Computed values

Calculations on VNi$_{6}$ (space group R$\bar{3}$m) with r²SCAN yield a net magnetic moment per formula unit of 0.00 μB.